r²SCAN run on Ga5Ti3 (Pmmm, No. 47) finished: volume = 15.4 Å³/atom
HSE run on Hg2Mg2S3Se (R3m, No. 160), -1% equibiaxial strain in (11-20) finished: volume = 24.9 Å³/atom
r²SCAN+rVV10 run on Bi4GaYZn3 (P1, No. 1) finished: volume = 25.7 Å³/atom
MACE-MPA-0 (machine-learned potential) run on Co3Pt2 (P-3m1, No. 164) finished: volume = 13.2 Å³/atom
r²SCAN run on Au6PdZn8 (R-3, No. 148) finished: volume = 17.3 Å³/atom
r²SCAN+U run on BaBr6CeIn (P-31c, No. 163) finished: volume = 41.5 Å³/atom
PET-OMAD-S (machine-learned potential) run on Zn3Hg2Se2Te3 (Cm) finished: volume = 28.2 Å³/atom
HSE06+D3 run on GeMnO6Te (P-31c, No. 163) finished: volume = 11.0 Å³/atom
HSE run on In3AlP4 (P3m1) finished: volume = 24.3 Å³/atom
PET-OMat-S (machine-learned potential) run on Co3MnNi3Pt (Amm2, No. 38) finished: volume = 11.8 Å³/atom
r²SCAN run on Au2GaNa (Pnma, No. 62) finished: volume = 19.5 Å³/atom
r²SCAN run on AgNiS2 (P63/mmc, No. 194), +2.25% equibiaxial strain in (0001) finished: volume = 18.1 Å³/atom